Calculated properties

According to DFT (PBEsol), Mg3SeTe2 (I-4m2) has a bulk modulus of 40 GPa.